formula & symmetry & case & method & isomeric shift of Np referred to NpAl$_2$ [mm/s] \\
\hline
RbRhNpSe$_3$ & P2$_1$/m & 237Np Mössbauer spectrum & r²SCAN+rVV10 & 12 \\
Rb2Ag2NpSe4 & C2/m & 237Np Mössbauer spectrum & r²SCAN+rVV10 & 4 \\
Rb$_2$KNpF$_8$ & I$\bar{4}$m2 & 237Np Mössbauer spectrum & DFT-r2SCAN & -35 \\
GdNpRu₂ & P4/mmm, tetragonal & 237Np Mössbauer spectroscopy & DFT-r2SCAN & -36 \\
Tl$_3$Bi$_2$NpTe$_6$ & C2/m & 237Np Mössbauer spectrum & r²SCAN+rVV10 & 22 \\
NpAm$_2$N$_4$ & Pbam & 237Np Mössbauer spectrum & DFT-r2SCAN & -46 \\
Li2NpMo2O10 & P-1 & 237Np Mössbauer spectrum & DFT-r2SCAN & -52 \\
NpSbTe$_4$ & C2/m & 237Np Mössbauer spectrum & r²SCAN+rVV10 & 1 \\
LiAcNp$_2$N$_4$ & Cmcm & 237Np Mössbauer spectrum & DFT-r2SCAN & -12 \\
NiNpCl$_6$ & P$\bar{3}$1m & 237Np Mössbauer spectrum & r²SCAN+rVV10 & -4 \\
LaNpF$_6$ & Amm2 & 237Np Mössbauer spectrum & DFT-r2SCAN & 39 \\